First-principles data

r²SCAN predicts that Mg2Sc7InZrTe14Se2 (R3m) has a calculated density of 4.92 g/cc, an energy above the lowest-energy combination of other phases of 18 meV/atom and a cohesive energy (E_coh) of 4.13 eV atom⁻¹.